We ran PBEsol on Na2Li2NpO5 in Cm and found that its cell volume V is 231.2 Å³, its number of atoms in the cell is 20 and its volume per atom is 11.56 Å³. We ran r2SCAN on Co2In3 in P-3m1 (remark: doubtful) and found that its cell volume V is 89.54 Å³, its number of formula units Z is 1 and its volume per atom is 17.91 Å³. We ran PBE on Al2AsSb in R3m and found that its cell volume V (hexagonal axes) is 321.9 Å³ and its number of formula units Z is 3. We ran SevenNet-0 (machine-learned potential) on tetragonal As₂Ge₂NbTi in P4mm and found that its cell volume V (Z = 1) is 103.1 Å³. When tetragonal Ba₂MnO₄S₂U in I4/mmm is calculated with PBEsol, the cell volume V (Z = 2) is 370.9 Å³. When tetragonal AcInLa₂ in P4/mmm is calculated with r²SCAN+rVV10, the cell volume V (4 atoms) is 135.0 Å³ and the volume per atom is 33.75 Å³. We ran PBEsol on Mg2ZnSSe2 in Cmc21 and found that its cell volume V is 566.9 Å³ and its number of atoms in the cell is 24. When tetragonal O₅RuSr in P4/mcc is calculated with r2SCAN, the cell volume V is 169.4 Å³, the number of atoms in the cell is 14 and the volume per atom is 12.10 Å³. When tetragonal Al₄Li₈Sr in I4/mmm is calculated with r2SCAN, the cell volume V is 514.0 Å³, the number of atoms in the cell is 26 and the volume per atom is 19.77 Å³. We ran PBEsol on tetragonal CoPt₂Sc₃ in P4/mmm and found that its cell volume V is 98.86 Å³, its number of formula units Z is 1 and its volume per atom is 16.48 Å³. We ran PBEsol on trigonal AsIMgZn in P3m1 and found that its cell volume V (Z = 1) is 117.5 Å³. We ran r2SCAN on monoclinic Li₂Si₂SrZn₂ in C2/m and found that its cell volume V is 258.7 Å³ and its number of formula units Z is 2.